Simulation summary

r2SCAN+U gives nickel(II) metaphosphate (C2/c) a mean Ni on-site force constant of 196 N/m, a mean P on-site force constant of 1039 N/m and a mean O on-site force constant of 403 N/m.

PET-OMAD-S+D3(BJ) (machine-learned potential) predicts that a free-standing 2D crystal of Sb2SSe2 has an enthalpy of formation of -0.19 eV per atom.

DFT-r2SCAN gives ordered In0.8Al0.2As (Imm2) an electron effective mass of 0.04 mₑ.

DFT-r2SCAN gives SnRh2Zr2 (P4/mbm) a tin electric field gradient (V_zz) of 10.8 ×10²¹ V/m² and a Sn quadrupolar asymmetry parameter η_Q of 0.00.

DFT-r2SCAN predicts that a (312)-oriented surface of WRu2Si (I4/mmm) (remark: perhaps lowered by a distortion) has a surface energy γ of 1.50 J m-2.

r2SCAN+U+rVV10 predicts that MoNaCs2Br6 (Fm-3m) has a first-neighbor distance r(Mo–Br) of 2.62 Å, a first-neighbor distance r(Na–Br) of 2.85 Å and a first-neighbor distance r(Cs–Br) of 3.87 Å.

r2SCAN+D3(BJ) predicts that Hg2Cd3Se2Te3 (R3m) has a volume per atom of 32.1 Å³/atom.

r2SCAN+rVV10 with HSE06 band edges predicts that the VTe2/single-layer Sb2Te3 contact (remark: this method failed a lab check: a barrier's change between two contacts, against spectra) has an E_c − E_F at the interface of 0.308 eV and an E_F − E_v at the interface of 0.426 eV.

DFT (LDA) gives SnGe2SeTe2 (Cm) (ε_[010] = +0.75%, uniaxial) a strain-induced change in total energy of 0.330 meV per atom and a stress along the uniaxial loading direction (positive for tension) of 0.531 GPa.

PET-OMat-S (machine-learned potential) gives ZnCoMn2C (P4/mmm) a volume per atom of 11.0 Å³/atom.

HSE06 + SOC predicts that free holes in sulphotsumoite (Bi3Te2S) has a Seebeck coefficient at 900 K and a carrier concentration of 1e+21 cm⁻³ of 35 uV/K.

DFT-r2SCAN gives ZnTa4SiC2 (P-6m2) a Ta 5d projected DOS at the Fermi level (states/eV per Ta atom) of 0.51, a Zn 3d projected DOS at the Fermi level (states/eV per Zn atom) of 0.018, a Si 3p projected DOS at the Fermi level (states/eV per Si atom) of 0.43 and a C 2p projected DOS at the Fermi level (states/eV per C atom) of 0.051.

r2SCAN shifted to the HSE06 gap predicts that Ag3VS4 (Pmn21) has a n_∞ of 3.07, an electronic contribution to the dielectric constant of 9.43, an index of refraction n for 589 nm light of 3.81, a birefringence in the long-wavelength limit of 0.100, a refractive-index anisotropy at 589 nm of 1.065 and a direct absorption edge (α = 1 μm⁻¹) of 1.77 eV.

r2SCAN+rVV10 gives AuLaSrTe3 (Cmcm) a magnitude of the La quadrupole coupling constant of 11.3 MHz and a highest nuclear quadrupole resonance frequency of lanthanum of 2.25 MHz.

DFT-r2SCAN gives InPdZrMg (F-43m) an electronic DOS in a window of about ±0.4 eV centered on the Fermi energy of 0.386 states/eV per atom.

DFT-r2SCAN predicts that Sr2Cu6As3 (P-62m) has an Im ε_inter at ħω = 0.5 eV of 6.5, an Im ε_inter at ħω = 0.75 eV of 9.0, an Im ε_inter at ħω = 1 eV of 10, an Im ε_inter at ħω = 1.25 eV of 11, an Im ε_inter at ħω = 1.5 eV of 14 and an Im ε_inter at ħω = 2 eV of 13.